DFT results

With r2SCAN meta-GGA, we obtain for BaLaAg2 (P21/m) a CIELAB lightness L* of 76, a colour parameter a* of 2, a b* value of 4 and a CIELAB chroma C* of 4.
With r2SCAN+rVV10, we obtain for C18H26K2N2O4S4 (P-1) an average electron effective mass of 4.30 m_0.